Computed values

With DFT (r2SCAN), we obtain for orthorhombic Ni3Sb (No. 63) a net moment of 0.18 μB/formula unit. With r2SCAN+rVV10, we obtain for trigonal Mg5CrAs4 (No. 164) a net moment of 0.32 μB/formula unit.